Calculated properties

| crystal | symmetry | functional | remark | result | measured |
|---|---|---|---|---|---|
| orthorhombic Ag₂HgSiSe₂S₂ | Fmm2 | r2SCAN | - | energy above hull 41 meV/atom; cohesive energy 3.09 eV/atom; density 5.73 g/cm³; formation energy with spin-orbit coupling -0.362 eV/atom | - |
| orthorhombic Pa₃UN₇ | Cmcm | r2SCAN | - | energy above hull 13 meV/atom; cohesive energy 7.17 eV/atom; density 10.97 g/cm³; formation energy with spin-orbit coupling -1.928 eV/atom | - |
| triclinic Ba₂Fe₃O₈ | P1̄ | r2SCAN+U | - | energy above hull 54 meV/atom; density 5.18 g/cm³ | - |
| orthorhombic Ba₂AlSbTe₅ | Cmc2₁ | r2SCAN+rVV10 | - | energy above hull 20 meV/atom; cohesive energy 3.77 eV/atom; density 5.52 g/cm³; formation energy with spin-orbit coupling -1.144 eV/atom | - |
| triclinic C₁₇H₁₆N₂O₃ | P1̄ | r2SCAN+rVV10 | - | energy above hull 272 meV/atom; cohesive energy 5.00 eV/atom; density 1.47 g/cm³ | - |
| orthorhombic CsTl₄Cl₅ | Immm | r2SCAN+rVV10 | - | energy above hull 46 meV/atom; cohesive energy 3.07 eV/atom; density 5.53 g/cm³; formation energy with spin-orbit coupling -1.323 eV/atom | - |
| monoclinic La₂CuPtO₆ | C2/m | r2SCAN | - | energy above hull 15 meV/atom; cohesive energy 5.70 eV/atom; density 8.33 g/cm³; formation energy with spin-orbit coupling -2.262 eV/atom | - |
| CuTa2O6 | Pmmm | r2SCAN+U | - | energy above hull 0.0 meV/atom; density 8.14 g/cm³; formation energy with spin-orbit coupling -2.667 eV/atom | - |
| orthorhombic ScVF₇ | Cmcm | r2SCAN+U | - | energy above hull 0.0 meV/atom; density 3.32 g/cm³ | - |
| triclinic C₁₂H₁₆CoN₆O₂S₂ | P1̄ | r2SCAN+rVV10 | - | energy above hull 208 meV/atom; cohesive energy 4.66 eV/atom; density 1.64 g/cm³ | - |
| triclinic Sr₆Ta₂O₁₁ | P1 | r2SCAN | - | energy above hull 0.0 meV/atom; cohesive energy 6.27 eV/atom; density 6.02 g/cm³; formation energy with spin-orbit coupling -3.218 eV/atom | Sr6Ta2O11 (phase not stated): density 6.088 g/cm³ (X-ray density) |
| cubic Fr₂NaCmI₆ | Fm3̄m | r2SCAN+rVV10 | - | energy above hull 2 meV/atom; density 5.37 g/cm³; net moment 7 μB per formula unit; formation energy with spin-orbit coupling -1.610 eV/atom | - |
| C18H14N2O6 | P-1 | r2SCAN+rVV10 | - | energy above hull 337 meV/atom; cohesive energy 5.14 eV/atom; density 1.57 g/cm³ | - |
| tetragonal potassium chromium trifluoride | I4/mcm | r2SCAN+U | - | energy above hull 46 meV/atom; density 3.35 g/cm³ | - |
| monoclinic Cs₃Ho₂ScTe₆ | C2/m | r2SCAN+rVV10 | 4f levels left out | energy above hull 5 meV/atom; density 5.70 g/cm³; formation energy with spin-orbit coupling -1.579 eV/atom | - |
| double perovskite Sm₂CoMnO₆ | - | r2SCAN+U | 4f levels left out | energy above hull 0.0 meV/atom; density 7.46 g/cm³; net moment without 4f moments 6 μB per formula unit | - |
| Na2MnGe2Se6 | I4/mcm | r2SCAN+rVV10 | - | energy above hull 6 meV/atom; cohesive energy 3.47 eV/atom; density 4.20 g/cm³ | Na2MnGe2Se6 (tetragonal): density 4.15 g/cm³ (153 K, calculated from X-ray cell) |
| K2CuRhCl6 | Fm-3m | r2SCAN | - | energy above hull 19 meV/atom; cohesive energy 3.26 eV/atom; density 3.36 g/cm³ | - |
| orthorhombic Fr₂PtSe₂ | Immm | r2SCAN+rVV10 | - | energy above hull 0.0 meV/atom; density 8.08 g/cm³; formation energy with spin-orbit coupling -1.013 eV/atom | - |
| S | P3221 | r2SCAN+rVV10 | - | energy above hull 23 meV/atom; cohesive energy 3.05 eV/atom; density 2.24 g/cm³ | S (Fddd): cohesive energy 276.98 kJ/mol (atomisation enthalpy from standard state); S (octahedral (orthorhombic), Fddd): density 2.07 g/cm³ (273 K) |
| cubic mercuric sulfide | Pm3̄n | r2SCAN+rVV10 | - | energy above hull 168 meV/atom; cohesive energy 1.98 eV/atom; density 6.06 g/cm³; formation energy with spin-orbit coupling -0.082 eV/atom | HgS (F-43m): cohesive energy 95 kcal/mol, or 2.06 eV per atom (four-coordinate structure); HgS (phase not stated): formation enthalpy -58.2 kJ/mol (298 K); HgS (α (cinnabar), P3121): density 8.187 g/cm³ |
| NaBiCu2O4 | P4/nmm | r2SCAN | - | energy above hull 32 meV/atom; cohesive energy 3.91 eV/atom; density 6.33 g/cm³; formation energy with spin-orbit coupling -1.048 eV/atom | - |
| Na2ZnCoF6 | P21/c | r2SCAN+U | - | energy above hull 1 meV/atom; density 4.06 g/cm³ | - |
| Ag2Co3(P2O7)2 | P-1 | r2SCAN+U | - | energy above hull 0.0 meV/atom; density 4.67 g/cm³ | - |